| crystal | symmetry | case | method | remark | result | expt. |
|---|---|---|---|---|---|---|
| AlCuRu$_2$ | Pmm2 | - | GGA-PBEsol | - | volume 13.1 Å3/atom | - |
| VWC$_2$ | R3m | - | MACE-MPA-0 (machine-learned potential) | - | heat of formation 0.17 eV per atom | - |
| Ca$_5$Si$_2$N$_6$ | C2/m | - | r2SCAN meta-GGA | - | volume 14.2 Å3/atom | - |
| Ga$_3$Ta | I4/mmm | same cell size and shape as TaAl$_3$ | vdW-DF | - | average DOS within approximately ±0.2 eV of the Fermi level 0.236 states/eV per atom | - |
| Cs1 H1 O3 S1 | R3m | - | DD-r2SCANH with spin-orbit coupling | - | DD-r2SCANH minimum direct gap minus fundamental gap 0.07 eV | - |
| ordered Al$_{0.5}$In$_{0.5}$Sb | P$\bar{4}$m2 | - | GGA-PBEsol | - | mass density 5.026 g/cc; average nearest-neighbour interatomic distance 2.716 Å; average nearest-neighbor distance around Al (CN = 4) 2.687 Å; average nearest-neighbor distance around In (CN = 4) 2.805 Å | - |
| NaMgF3 | Pm-3m | - | HSE06, of the electrons alone, at long wavelengths | - | n$_{max}$ − n$_{min}$ 0.000; RI 1.350 | NaMgF3 (neighborite, Pnma): size of the birefringence 0.003 (at 589 nm); NaMgF3 (orthorhombic perovskite (neighborite), Pnma): refractive index 1.364 (at 589 nm) |
| dolomite CaMgC$_2$O$_6$ | - | gap: HSE06, wavelength: 589, thickness: 500 | r2SCAN with spin-orbit coupling, by independent particles and with the shift to HSE06's gap | - | difference in optical absorption threshold between polarizations including spin-orbit interaction 0.00 eV; α at 589 nm with spin–orbit interaction 0.00 per μm; independent-particle electronic dielectric constant ε$_∞$ with SOC 2.64; Abbe number with SOC 71.4 | - |
| WTiN$_2$ | P$\bar{6}$m2 | - | PET-OMAD-S (machine-learned potential) | - | heat of formation -1.21 eV per atom | - |
| TiSiC$_2$ | P3m1 | - | DFT-LDA | doubtful | average electron effective mass 0.24 m0 | - |
| CdZn2Sb2 | P-3m1 | - | GGA-PBEsol | - | elastic modulus C$_{33}$ 95.42 GPa; elastic modulus C$_{44}$ 15.34 GPa; Hill-averaged Poisson ratio 0.349; longitudinal wave velocity of the polycrystalline aggregate 3.407 km s⁻¹; aggregate shear-wave velocity V$_S$ 1.643 km s⁻¹; Debye temperature (elastic) 192.3 K | - |
| ordered Mg$_{0.5}$Zn$_{0.5}$O | R$\bar{3}$m | +4.5% biaxial strain parallel to (0001) | PET-MAD-S 1.6 (machine-learned potential) | - | volume 10.1 Å3/atom | - |
| ScSiB | P$\bar{6}$m2 | - | PBEsol, at 300 K with vibrations | - | finite-temperature volume V at 300 K (DFT-PBEsol, vibrations included) 12.86 Å3/atom | - |
| MnCrF6 | R-3 | - | r2SCAN meta-GGA | - | largest atomic magnetic moment 3.28 μ_B; magnetization 0.00 T | - |
| HgCaO$_2$ | R$\bar{3}$m | temperature: 300, bands: hse06, carriers: holes, doping: 19 | phonons at Γ and the response to a field (r2SCAN) | - | total (electronic + ionic) dielectric constant passed to AMSET 7.3; effective polar phonon energy 53 meV | - |
| Cu$_4$PbBaO$_4$ | P2/c | - | HSE06 hybrid DFT | - | calculated electronic band gap 2.35 eV | - |